DFT results

At the r2SCAN meta-GGA level, Zr3TiSe8 (Cmmm) (+1.5% uniaxial strain along [010]) shows a theoretical smallest direct gap of 0.212 eV.

At the DFT-LDA level, LiNbIrAl (F-43m, #216) shows a formation energy per atom of -0.69 eV atom⁻¹.

According to r2SCAN0, orthorhombic ZnSiN2 (Pna21, #33) has a formation energy per atom of -1.03 eV atom⁻¹.

According to r2SCAN meta-GGA, AuSiP (R3m, #160) has a distance between the nearest silicon and phosphorus atoms of 2.27 Å and a distance between the nearest gold and silicon atoms of 2.33 Å.

At the r2SCAN meta-GGA level, FeIr4Al5 (P4/mmm, #123) shows a theoretical density of 12.26 g/cc, an E_compound − E_competing phases of 21 meV per atom, an energy of cohesion of 6.00 eV atom⁻¹ and a density of states at the Fermi level of 0.15 per eV per atom.

According to r2SCAN with HSE06 band edges, Va_O in SrAs2O6 (P-31m, #162) has a trap level Et − Ev (2-/-) of 4.77 eV and a trap depth Ec − Et (2-/-) of 0.82 eV.

According to r2SCAN-L, ordered Mg0.5Hg0.5Te (Pmn21, #31) has an effective mass of electrons of 0.09 m0.

At the B3LYP level, ordered Mg0.5Cd0.5S (P-4m2, #115) shows a theoretical smallest direct gap of 3.437 eV.

At the r2SCAN+rVV10 shifted to the HSE06 gap level, CrO3 (Pmc21, #26) shows a long-wavelength refractive index of 2.23, an ε_inf of 4.99, a real refractive index (589 nm) of 2.36, a long-wavelength birefringence of 0.227, a birefringence at 589 nm of 0.282 and a constringence of 12. Experiment gives CrO3 (Ama2) a refractive index of 1.722 (film, at 248 nm).

At the r2SCAN+rVV10 level, Ag2MgSnSeS3 (Cm, #8) shows an elastic shear modulus of 13 GPa and an E of 37 GPa.

According to r2SCAN meta-GGA, La2Pd5Sn (I4mm) has a density of electronic states at εF of 0.12 per eV per atom.

At the r2SCAN meta-GGA level, Cr3Al (Fm-3m, #225) shows a mean Bader basin volume V_Bader of Cr of 14.1 Å^3 and a mean Bader basin volume V_Bader of Al of 11.8 Å^3.

At the r2SCAN meta-GGA level, Am(HF)(BF4)2F (P21/m) shows a 6d-projected electron count per Am site in the occupied bands of 0.9, a band center ε_6d − E_VBM of occupied Am states of -5.90 eV, a 5f-projected electron count per Am site in the occupied bands of 6.1, a band center ε_5f − E_VBM of occupied Am states of -0.49 eV, a 2p-projected electron count per B site in the occupied bands of 0.8 and a band center ε_2p − E_VBM of occupied B states of -7.65 eV.

At the HSE06 with spin–orbit coupling level, holes in Ba3(AsO4)2 (R-3m) shows a Seebeck coefficient (1e+18 cm⁻³ doping, 300 K) of 703 μV/K, a Seebeck coefficient (1e+19 cm⁻³ doping, 300 K) of 505 μV/K, a Seebeck coefficient (1e+20 cm⁻³ doping, 300 K) of 311 μV/K and a Seebeck coefficient (1e+21 cm⁻³ doping, 300 K) of 141 μV/K.

According to r2SCAN meta-GGA, AgCu2SbSe4 (I-42m, #121) (at 300 K) has a median heat-carrier MFP of 30 nm, a median group velocity of heat-carrying phonons of 1.6 km s⁻¹ and a median lifetime of the phonons responsible for heat conduction of 18 ps.

According to r2SCAN meta-GGA, K5Nb(CN)8 (I-4) has a frequency of the most intense IR-active phonon of 2074 1/cm, an intensity of the strongest IR band of 2745 km/mol, a total infrared intensity of 5296 km/mol and a frequency of the highest polar LO mode of 2140 1/cm.

At the r2SCAN meta-GGA level, RuBi6O12 (R-3, #148) shows a lattice parameter a of 10.26 Å, a cell length c of 9.344 Å, a theoretical density of 9.039 g/cc and an avg. NN distance rNN of 2.095 Å.

At the r2SCAN and HSE06 level, BaGd2PdO5 (P4/mbm) shows an ε_inf of 4.77, a phonon contribution to the static permittivity of 19.8, a n of 2.18, a birefringence magnitude of 0.096, a normal-incidence reflectance below the band gap of 0.138 and an electronic polarisability of 17.1 Å³ per formula unit.

At the r2SCAN+U level, Tl3CeBr6 (P21/c, #14) shows a 4p-projected electron count per Br site in the occupied bands of 5.4 and a band center ε_4p − E_VBM of occupied Br states of -2.26 eV.

According to r2SCAN+U, Li2Co3NbO8 (P63mc, #186) has a net spin moment of 0.00 μB/atom.

According to r2SCAN+U, BiNiAtO6 (P-31c, #163) has an E_hull of 83 meV per atom, a theoretical density of 7.82 g/cc and a formation energy with SOC of -0.666 eV atom⁻¹.

According to r2SCAN meta-GGA, Cu(HSeO3)2 (P21/c, #14) has an in-plane effective electron mass m*e,∥ of 11 m0, a m*_DOS (electrons) of 13 m0, an effective density of states in the conduction band at 300 K of 1.2e+21 cm⁻³, a splitting between the lowest CB and the next like-spin CB of 0.00 eV, an effective mass of a hole (m*h) of 13 m0 and a hole eff. mass (in-plane) of 10 m0.

According to r2SCAN meta-GGA, PtInGe (F-43m, #216) has a theoretical density of 10.53 g/cc, an E_compound − E_competing phases of 57 meV per atom, an energy of cohesion of 4.40 eV atom⁻¹ and a density of states at the Fermi level of 0.32 per eV per atom.

According to r2SCAN+U, NiMn4O8 (C2/m, #12) (at 300 K) has a median vg (heat carriers, highest-κ direction) of 4.1 km s⁻¹ and a τ_median of heat carriers along the axis of largest κ of 8.4 ps.

According to r2SCAN meta-GGA, Li2SeO4·H2O (P21, #4) has an upper limit of the phonon spectrum of 3655 1/cm, a zone-center wavenumber νLO of the highest longitudinal mode of 3654 1/cm, a first moment of the normalized phonon density of states of 670 1/cm, a first-moment Debye temperature of 1286 K, a largest phonon DOS gap of 1800 1/cm and a zero-point energy of 124.7 meV per atom.

At the r2SCANh level, SnGe3S4 (R3) shows an ε_inf of 8.21, a min ω_opt(Γ) of 64 1/cm and a highest Γ-point phonon frequency including LO–TO splitting of 330 1/cm.

According to r2SCAN with HSE06 band edges, largely disordered Hf3Ba on top of a-ZrO2, with 2 O/nm² at the interface (remark: a learned potential made the glass; doubtful) has a barrier height ΦBp of 4.37 eV.

According to r2SCAN+rVV10, KPbInCl6 (P-31c, #163) has an E_hull of 33 meV per atom, an energy of cohesion of 3.25 eV atom⁻¹, a theoretical density of 3.47 g/cc and a formation energy with SOC of -1.599 eV atom⁻¹.

According to r2SCAN meta-GGA, MnRhPtAl (F-43m, #216) (remark: doubtful: the cell is unstable against strain in DFT) has a bulk modulus B0 of 197 GPa.

According to r2SCAN with spin–orbit coupling, NiPt5 (C2/m) has a MAE density of 0.80 MJ/m³, a MAE of 0.44 meV per magnetic atom, an anisotropy field of 5.5 T, a magnetic hardness parameter of 2.73, a theoretical limit of the magnetic energy product (BH)_max of 27 kJ/m³ and a spin part of the magnetisation of 0.37 T.

According to DFT (PBEsol), Ag2CuGeTe4 (I-42m, #121) has a theoretical band gap Eg of 0.00 eV.

At the r2SCAN+rVV10 level, HgAl4P4Se (R3m, #160) shows an atomic volume of 21.7 Å3/atom.